DFT results

| formula | symmetry | case | theory | remark | result |
|---|---|---|---|---|---|
| SrZnMn(PO₄)₂ | No. 2 | at 600 K | r2SCAN+U | - | κ_L along a 1.5 W/m·K; lattice thermal conductivity along the b axis 1.4 W/m·K; lattice thermal conductivity κ_l in the c direction 1.4 W/m·K |
| MnGaAlSe₄ | No. 82 | at 300 K | r2SCAN+rVV10 | - | κ_L along a 5.9 W/m·K; lattice thermal conductivity along the b axis 5.9 W/m·K; lattice thermal conductivity κ_l in the c direction 7.8 W/m·K |
| EuTiO₃Cl | No. 12 | at 600 K | DFT (r2SCAN) | - | κ_ph 2.0 W/m·K; isotopically pure κ_ph 2.0 W/m·K; κ_lat (grain size 100 nm) 1.8 W/m·K; phononic thermal diffusivity 0.80 mm²/s; heat capacity at constant volume (C_v) 2.53 MJ/(m³ K); C_v-weighted anharmonic phonon linewidth as % of frequency 6.9 |
| Ga2SiO4F2 | Pnma | at 600 K | DFT (r2SCAN) | - | κ_L along a 6.0 W/m·K; lattice thermal conductivity along the b axis 5.4 W/m·K; lattice thermal conductivity κ_l in the c direction 5.7 W/m·K |
| β-titanium tribromide | - | at 600 K | r2SCAN+U+rVV10 | - | κ_ph 1.6 W/m·K; isotopically pure κ_ph 1.6 W/m·K; κ_lat (grain size 100 nm) 1.4 W/m·K; phononic thermal diffusivity 1.1 mm²/s; heat capacity at constant volume (C_v) 1.41 MJ/(m³ K); C_v-weighted anharmonic phonon linewidth as % of frequency 6.7 |
| PdCrSnO₆ | No. 102 | at 600 K | DFT (r2SCAN) | - | κ_L along a 7.7 W/m·K; lattice thermal conductivity along the b axis 7.7 W/m·K; lattice thermal conductivity κ_l in the c direction 8.2 W/m·K |
| NiTa₂O₆ (nickel tantalate) | No. 150 | at 600 K | r2SCAN+U | - | κ_L along a 3.4 W/m·K; lattice thermal conductivity along the b axis 3.4 W/m·K; lattice thermal conductivity κ_l in the c direction 4.7 W/m·K |
| Chevrel-phase Mo₃Se₄ | - | at 600 K | DFT (r2SCAN) | metallic, and in good metals electrons carry most of the heat; the lattice part leaves out scattering by electrons, so may be too high | κ_L along a 1.8 W/m·K; lattice thermal conductivity along the b axis 1.8 W/m·K; lattice thermal conductivity κ_l in the c direction 2.0 W/m·K |
| Sr₅Mn₅O₁₃ | No. 83 | at 600 K | r2SCAN+U | - | κ_L along a 2.1 W/m·K; lattice thermal conductivity along the b axis 2.1 W/m·K; lattice thermal conductivity κ_l in the c direction 3.0 W/m·K |
| GaCrGeO₆ | No. 102 | at 600 K | r2SCAN+U | - | κ_L along a 4.9 W/m·K; lattice thermal conductivity along the b axis 4.9 W/m·K; lattice thermal conductivity κ_l in the c direction 6.3 W/m·K |
| Dy₂CdTe₄ | No. 227 | at 300 K | r2SCAN+rVV10 | - | κ_ph 2.1 W/m·K; isotopically pure κ_ph 2.1 W/m·K; κ_lat (grain size 100 nm) 1.1 W/m·K; phononic thermal diffusivity 1.8 mm²/s; heat capacity at constant volume (C_v) 1.16 MJ/(m³ K); C_v-weighted anharmonic phonon linewidth as % of frequency 2.1 |
| ZrAuIn | No. 216 | at 300 K | DFT (r2SCAN) | - | κ_ph 13 W/m·K; isotopically pure κ_ph 13 W/m·K; κ_lat (grain size 100 nm) 6.6 W/m·K; phononic thermal diffusivity 7.2 mm²/s; heat capacity at constant volume (C_v) 1.77 MJ/(m³ K); C_v-weighted anharmonic phonon linewidth as % of frequency 0.53 |
| double perovskite La₂MnTiO₆ | - | at 600 K | r2SCAN+U | - | κ_ph 2.0 W/m·K; isotopically pure κ_ph 2.0 W/m·K; κ_lat (grain size 100 nm) 1.7 W/m·K; phononic thermal diffusivity 0.65 mm²/s; heat capacity at constant volume (C_v) 3.07 MJ/(m³ K); C_v-weighted anharmonic phonon linewidth as % of frequency 7.9 |
| Ba₆Te₅S | No. 12 | at 300 K | r2SCAN+rVV10 | - | κ_L along a 3.4 W/m·K; lattice thermal conductivity along the b axis 3.0 W/m·K; lattice thermal conductivity κ_l in the c direction 3.4 W/m·K |
| α-silver gallium oxide | - | at 600 K | DFT (r2SCAN) | - | κ_ph 9.8 W/m·K; isotopically pure κ_ph 9.9 W/m·K; κ_lat (grain size 100 nm) 7.6 W/m·K; phononic thermal diffusivity 3.0 mm²/s; heat capacity at constant volume (C_v) 3.25 MJ/(m³ K); C_v-weighted anharmonic phonon linewidth as % of frequency 3.7 |
| ScV₂O₆ | No. 8 | at 300 K | r2SCAN+U | - | κ_ph 2.8 W/m·K; isotopically pure κ_ph 2.8 W/m·K; κ_lat (grain size 100 nm) 2.5 W/m·K; phononic thermal diffusivity 1.2 mm²/s; heat capacity at constant volume (C_v) 2.27 MJ/(m³ K); C_v-weighted anharmonic phonon linewidth as % of frequency 4.2 |